CdFe2S4 (cadmium iron sulfide) (space group Pban) by r²SCAN -> total magnetic moment per formula unit 0.00 μB
calcium fluoride (space group P6_3/mmc) by HSE06 -> total magnetic moment 0.00 μB per formula unit
Ir4Ge3 (space group I4/mmm) by r²SCAN (remark: the magnetic order is undecided) -> magnetic moment 1.32 μB per formula unit
CsY2AsS2 (space group P-3m1) by r²SCAN -> magnetic moment 0.00 μB/formula unit
Ca2GdO3 (calcium gadolinium oxide) (space group P-3m1) by PBEsol+U (remark: not the ground state) -> total magnetic moment 7.19 μB per formula unit
Pt3Te8 (platinum telluride) (space group R-3) by r2SCAN+rVV10 -> net moment 0.00 μB/formula unit
Sr2FeRuO6 (space group P21/c) by r2SCAN+U -> magnetic moment 0.00 μB/formula unit
ThB2N (space group R-3m) by PBEsol -> total magnetic moment 0.00 μB per formula unit
Er4Pb2C (erbium lead carbide) (space group I4/mmm) by r²SCAN (remark: 4f moments left out) -> net moment per formula unit 0.00 μB
Y2MnBBi (space group Cm) by r2SCAN+rVV10 (remark: the magnetic order is undecided) -> total magnetic moment 1.10 μB/formula unit
GdWBC (space group Pnma) by PBE+U -> total spin moment 0.00 μB per formula unit
TiCrMn2Rh12 intermetallic (space group I4/mmm) by PBEsol (remark: another spin order may be lower) -> total magnetic moment 5.64 μB per formula unit
Fe2Ga5 (space group I4/mmm) by r²SCAN -> magnetic moment per formula unit 5.08 μB
PbSiAs2 (space group I-42d) by r²SCAN -> total spin moment 0.00 μB/formula unit
Hf2V3Mn intermetallic (space group R-3m) by r²SCAN -> magnetic moment 1.63 μB/formula unit
Ti3Fe2Sb2 (space group R3m) by r²SCAN -> total spin moment 2.00 μB/formula unit
Hf3V3C5N (space group P4/mmm) by PBEsol (remark: doubtful) -> total magnetic moment per formula unit 0.24 μB
BONH2 (space group P21/c) by HSE06+D3 -> net magnetic moment 0.00 μB/formula unit
Cs7(TeO3)2I3 (space group P-3) by r²SCAN -> total magnetic moment per formula unit 0.00 μB
Cs3BiSe3 (cesium bismuth selenide) (space group P2_13) by r2SCAN+rVV10 -> total spin moment 0.00 μB per formula unit
iron(II) sulfide (space group P-62c) by LDA (remark: other calculations of this phase find no net moment) -> magnetic moment per formula unit 0.83 μB
U3PuN4 (uranium plutonium nitride) (space group Cmmm) by r²SCAN -> magnetic moment per formula unit 3.45 μB
MgZn4Cl10 (space group R-3m) by r2SCAN+rVV10 -> net magnetic moment 0.00 μB/formula unit
MnS2 (space group P21/m) by vdW-DF3-opt2 -> total spin moment 0.00 μB per formula unit
plutonium diselenide (space group P4/nmm) by TASK -> magnetic moment 4.97 μB per formula unit
MoAs2S (space group P-1) by r²SCAN -> magnetic moment per formula unit 0.00 μB
NbOF3 (space group Cc) by r²SCAN -> total magnetic moment 0.00 μB per formula unit
SrCaSb2S4F2 (space group P21) by r2SCAN+rVV10 -> magnetic moment per formula unit 0.00 μB
MgZnNi4O8 (magnesium zinc nickel oxide) (space group I-4) by LDA (remark: doubtful; another spin order may be lower) -> magnetic moment per formula unit 3.82 μB
Heusler Ni2MnAl by r²SCAN -> total spin moment per formula unit 4.79 μB
Rb2NpBr4F2 (space group C2/m) by r2SCAN+rVV10 -> total magnetic moment 0.00 μB per formula unit
HgZr4N3 (mercury zirconium nitride) (space group R-3m) by r²SCAN -> total magnetic moment 0.00 μB/formula unit